According to r²SCAN+rVV10, antimony-121 Mössbauer spectra of SbSn2Sr (P4/mmm, tetragonal) has a Sb isomer shift relative to InSb of -1.82 mm/s, a Sb quadrupole coupling constant of -11.79 mm/s, a principal component of the electric field gradient at the antimony site of 26.9 ×10²¹ V/m² and an antimony electric field gradient (EFG) asymmetry parameter of 0.00.

According to r2SCAN, antimony-121 Mössbauer spectra of LaPt5Sb (R-3, rhombohedral) has a Sb isomer shift relative to InSb of 0.81 mm/s, a Sb quadrupole coupling constant of 11.18 mm/s, a principal component of the electric field gradient at the antimony site of -25.5 ×10²¹ V/m² and an antimony electric field gradient (EFG) asymmetry parameter of 0.00.

According to r2SCAN, the 121Sb Mössbauer spectrum of GaCrSbO6 (P42nm) has a Sb isomer shift relative to InSb of 8.03 mm/s, a Sb quadrupole coupling constant of -1.98 mm/s, a principal component of the electric field gradient at the antimony site of 4.52 ×10²¹ V/m² and an antimony electric field gradient (EFG) asymmetry parameter of 0.26.

According to r2SCAN, antimony-121 Mössbauer spectra of La3O7Sb (Cmcm, orthorhombic) has a Sb isomer shift relative to InSb of 7.90 mm/s, a Sb quadrupole coupling constant of -5.03 mm/s, a principal component of the electric field gradient at the antimony site of 11.5 ×10²¹ V/m² and an antimony electric field gradient (EFG) asymmetry parameter of 0.07.